Simulation summary

CaLa4S5 (I4/m) was studied in r²SCAN+rVV10, where its absorption cross section per unit volume of a small sphere in water from 400 to 700 nm equals 35 μm²/μm³ and its absorption cross section per unit volume of a small sphere in water from 700 to 1350 nm equals 21 μm²/μm³. Within r²SCAN, ScCoFeGe2 (F222) (remark: doubtful: a missing or small moment may come from starting with too little spin, or none) is found to have a density of electronic states g(E) within roughly 0.4 eV on either side of the Fermi level of 0.640 states/eV per atom. Bi3As (R3m) was studied in r²SCAN+rVV10, where its real permittivity ε′ at 633 nm equals -6.0 and its dielectric loss factor ε″ at 633 nm wavelength equals 48. Within r²SCAN+U, NiGeO3 (R-3) is found to have an elastic constant C15 of 18.2 GPa. Mn5Fe (P-62m) (+3.38% shear strain between [11-20] and [1-100]) was studied in PET-OMat-S (machine-learned potential), where its lowest Γ-point phonon frequency excluding acoustic modes (imaginary reported as negative) equals 153.4 1/cm. Mg4Ce2PtCu (Amm2) (+3.38% shear strain between [100] and [010]) was studied in PBEsol+SOC, where its total magnetic moment per atom equals 0.18 Bohr magnetons per atom. Within r²SCAN, MgNi9Sb2 (P4/mmm) is found to have a worst-axis resistivity scaling figure of merit ρ0 × λ of 88.1 ×10⁻¹⁶ Ω m² and a transport spin polarization Pt of 32 %. C on O's site next to La on Zr's site in monoclinic ZrO2 (P21/c) was studied in HSE, where its net spin moment at charge +3 equals 0 μ_B, its net spin moment at charge 0 equals 1 μ_B, its net spin moment at charge -1 equals 0 μ_B and its net spin moment at charge -3 equals 0 μ_B. Within a learned potential, on a structure that the potential relaxed and DFT didn't, Ag2MnSbO6 (R3) is found to have a volume of the MLFF-optimized structure without DFT optimization of 12.08 Å^3/atom, a ΔEf with both energy and relaxation from an ML potential instead of DFT of -1.094 eV/atom and a MLIP energy above competing phases (MLIP-relaxed structure, no DFT relaxation) of 98 meV per atom. ZrRhSi3 (Cmmm) was studied in r²SCAN, where its shortest Rh–Si distance equals 2.27 Å and its shortest Zr–Si distance equals 2.92 Å. Within r²SCAN+U, MgRhPuO6 (P-31c) is found to have a convex hull distance ΔE_hull of 137 meV per atom and a mass density of 7.42 g/cm³. Electron transport in tungsten sulfoselenide (WSeS) (P-3m1) was studied in HSE06+SOC, where its 600 K Seebeck coefficient when doped to 1e+18 carriers per cubic centimeter equals -556 uV/K, its 600 K Seebeck coefficient when doped to 1e+19 carriers per cubic centimeter equals -358 uV/K, its 600 K Seebeck coefficient when doped to 1e+20 carriers per cubic centimeter equals -164 uV/K and its 600 K Seebeck coefficient when doped to 1e+21 carriers per cubic centimeter equals -57 uV/K. LuNiGa2 (Cmcm) was studied in r²SCAN, where its unscreened plasma frequency equals 4.23 eV, its rms electron group velocity at EF equals 5.69 ×10⁵ m/s, its resistivity–mean free path product (ρλ) equals 16.5 ×10⁻¹⁶ Ω m², its min. plasma freq. equals 3.45 eV, its largest principal value of ωp equals 5.06 eV and its product of resistivity and electron mean free path along the most favourable axis equals 11.6 ×10⁻¹⁶ Ω m². glassy (In2O3)0.493(MgO)0.433(GeO2)0.075 was studied in r²SCAN+rVV10 (remark: a learned potential made the glass), where its ρ equals 5.912 g/cm³, its modulus of elasticity equals 108.846 GPa, its mean cationic coordination number ⟨CN⟩ equals 5.339, its mean bond distance equals 2.112 Å and its energy of formation equals -2.049 eV/atom. Within r²SCAN, potassium iodate (KIO3) (R3c) is found to have a position of the strongest Raman peak of 717 1/cm, an area % of the strongest Raman peak of 38, a Raman efficiency (strongest line) of 1100 ×10⁻⁹ per cm per sr, a total Raman scattering efficiency S of 2900 ×10⁻⁹ per cm per sr and an isotropic average of the electronic dielectric tensor of 3.29. Hf2ZnN (R-3m) (-2.4% biaxial strain in the (0001) plane) was studied in HSE, where its density of electronic states g(E) within roughly 0.2 eV on either side of the Fermi level equals 0.323 states/eV per atom, its mean Fermi speed equals 5.740 10⁵ m/s, its elastic strain energy equals 17.18 meV per atom and its half-trace of the in-plane stress tensor (compression negative) equals -7.513 GPa. Within r²SCAN+rVV10, the Ir (111)/Pt3Te4 (0001) interface is found to have an ideal work of separation of 1.95 J/m2, a closest atomic contact across the interface of 2.58 Å and a contact potential difference of 0.88 eV. Na3PaS4 (Cmmm) was studied in r²SCAN, where its Pa 6d orbital occupancy per atom equals 2.7, its Pa 5f orbital occupancy per atom equals 1.7, its Pa 5f-band center vs. VBM (occupied states) equals -0.98 eV, its S 3p orbital occupancy per atom equals 4.7 and its S 3p-band center vs. VBM (occupied states) equals -1.42 eV. Within r²SCAN, a (10-11) slab of PtCuSn2 (P-3m1) (outermost layer half a plane of Pt, subsurface Sn) is found to have an average surface stress (fxx + fyy)/2 (positive in tension) of 0.4 N/m. YCo2P2 (I4/mmm) (-2.4% biaxial strain in the (100) plane) was studied in HSE, where its cell volume per atom equals 13.2 Å^3/atom. Within HSE03, In5SbS9 (P31m) is found to have a calculated VBM–CBM gap of 1.25 eV. Within r²SCAN, HfFe4Ga (F-43m) is found to have a logarithmic volume derivative of the magnetic moment of 1.86 and an incompressibility K of 106 GPa. Ir3Re on an a-Al2O3 substrate was studied in r²SCAN (remark: a learned potential made the glass; this method failed a lab check: effective work function on HfO₂), where its gate electrode EWF equals 4.857 eV. A (011) slab of La5Sb4Br (Immm) was studied in r²SCAN+rVV10, where its work function Φ equals 2.92 eV.